{"compound": "CoAlCl6", "space_group": "C2", "system": "sheet, 1 layer", "method": "G0W0+BSE", "binding energy of the first direct exciton [eV]": 2.917, "spectral position of the lowest-energy bright exciton [eV]": 3.623}
{"compound": "hexagonal magnesium cyanamide", "space_group": "P6_3/mmc, hexagonal", "system": "N self-interstitial (N_i)", "method": "HSE06", "(+/0) thermodynamic transition level above the valence band edge [eV]": 0.51, "(+/0) thermodynamic transition level below the conduction band edge [eV]": 4.46, "(0/-) thermodynamic transition level above the valence band edge [eV]": 2.49, "(0/-) thermodynamic transition level below the conduction band edge [eV]": 2.48, "(-/2-) thermodynamic transition level above the valence band edge [eV]": 3.93, "(-/2-) thermodynamic transition level below the conduction band edge [eV]": 1.04}
{"compound": "1T-silicon ditelluride", "method": "HSE06", "volume per atom [A^3/atom]": 29.6}
{"compound": "LaCu4Si2", "space_group": "Cmmm", "method": "r²SCAN", "Bader partial charge averaged over La sites [e]": 1.50, "Bader partial charge averaged over Cu sites [e]": -0.18, "Bader partial charge averaged over Si sites [e]": -0.38}